Calculated properties

orthorhombic Ru4Co2PtNi [Amm2]; PBEsol+DMFT; linear specific heat coefficient γ 53.936 mJ/(mol K²)
hexagonal ZrTiGe [P-62m]; PBEsol+DMFT; linear specific heat coefficient γ 4.716 mJ/(mol K²)
TiOCl [Pmmn]; r²SCAN+U+rVV10; vibrational entropy at 50 K 5.1 J/(mol K); vibrational entropy at 100 K 18.0 J/(mol K); vibrational entropy at 200 K 45.6 J/(mol K); vibrational entropy at 298 K 68.4 J/(mol K); vibrational entropy at 600 K 115.2 J/(mol K); vibrational entropy at 1000 K 152.4 J/(mol K) [expt.: standard entropy 73.2 J/(mol K) (FeOCl type, 298 K)]
triclinic Cu2Mg(PO4)2 [P1]; r2SCAN; vibrational entropy at 50 K 12 J/(mol K); vibrational entropy at 100 K 48 J/(mol K); vibrational entropy at 200 K 133 J/(mol K); vibrational entropy at 298 K 209 J/(mol K); vibrational entropy at 600 K 385 J/(mol K); vibrational entropy at 1000 K 537 J/(mol K)
rhombohedral YRhF6 [R-3]; r2SCAN; molar heat capacity at constant volume at 50 K 36.8 J/(mol K); molar heat capacity at constant volume at 100 K 84.0 J/(mol K); molar heat capacity at constant volume at 200 K 140.0 J/(mol K); molar heat capacity at constant volume at 298 K 165.6 J/(mol K); molar heat capacity at constant volume at 600 K 189.6 J/(mol K); molar heat capacity at constant volume at 1000 K 196.0 J/(mol K)
tetragonal La2Zr2O5Se2 [I4/mmm]; r2SCAN; vibrational entropy at 50 K 22 J/(mol K); vibrational entropy at 100 K 84 J/(mol K); vibrational entropy at 200 K 199 J/(mol K); vibrational entropy at 298 K 286 J/(mol K); vibrational entropy at 600 K 462 J/(mol K); vibrational entropy at 1000 K 597 J/(mol K)
trigonal NbWSSe3 [P3m1], under biaxial strain of -1.6% in the (0001) plane; PBEsol+DMFT; linear specific heat coefficient γ 8.160 mJ/(mol K²)
rhombohedral Sr2CuO2Br [R-3m]; r2SCAN; molar heat capacity at constant volume at 50 K 48.6 J/(mol K); molar heat capacity at constant volume at 100 K 85.8 J/(mol K); molar heat capacity at constant volume at 200 K 118.2 J/(mol K); molar heat capacity at constant volume at 298 K 132.0 J/(mol K); molar heat capacity at constant volume at 600 K 144.6 J/(mol K); molar heat capacity at constant volume at 1000 K 147.6 J/(mol K)
RbReO4 [I41/a]; r2SCAN; vibrational entropy at 50 K 33.6 J/(mol K); vibrational entropy at 100 K 75.6 J/(mol K); vibrational entropy at 200 K 135.6 J/(mol K); vibrational entropy at 298 K 178.2 J/(mol K); vibrational entropy at 600 K 266.4 J/(mol K); vibrational entropy at 1000 K 337.8 J/(mol K) [expt.: standard entropy 167 J/(mol K) (298 K)]
trigonal Al3PAsSb [P3m1]; PBEsol; S(298.15 K) 166.56 J/(mol K)
monoclinic La4Pt2Ga5 [P2/m]; r2SCAN; E_hull 200 meV per atom; E_coh per atom 4.54 eV/atom; density of states at the Fermi level 0.67 per eV per atom; unrenormalised electronic heat capacity coefficient 17.3 mJ/(mol K²); ρ_calc 8.06 g/cm³; formation enthalpy with spin-orbit coupling -0.774 eV/atom
tetragonal Sc3CoCu2 [P4/mmm]; PBEsol+DMFT; linear specific heat coefficient γ 13.602 mJ/(mol K²)